{"formula": "HoHP₄O₁₂", "sg": "P2₁/c", "xc": "DFT-r2SCAN", "C11 [GPa]": 112, "C12 [GPa]": 12.3, "C13 [GPa]": 25.5, "C22 [GPa]": 76.6, "C23 [GPa]": 15.3, "C33 [GPa]": 69.4}